Simulation summary

Hg₆Mg₂Sr (Immm), +3.6% biaxial strain in the (001) plane / HSE06 (remark: doubtful) / energy difference ΔE with respect to the unstrained lattice 10.80 meV/atom
ZnNaKO₂ (C2/c), (001) slab, 8.9 Å film / r2SCAN / conduction band minimum below the vacuum level 1.64 eV